We ran r2SCAN on GaIn4Ca5 [P4/mmm] and found that its reflectance (450 nm) is 57 %, its reflectance (550 nm) is 59 %, its reflectance (633 nm) is 70 % and its reflectance (650 nm) is 70 %.
When MgY2Ge2 [P4/mbm] is calculated with r2SCAN, the resistivity rise at 300 K is 0.37 % per K, the resistivity at 77 K is 4.7 μΩ cm, the resistivity of 8nm wire along best of three axes at 300 K is 39 μΩ cm, the current weighted mean free path at 300 K is 11 nm, the Drude lifetime at 300 K is 21 fs and the electronic thermal conductivity by Wiedemann Franz at 300 K is 22 W/(m K).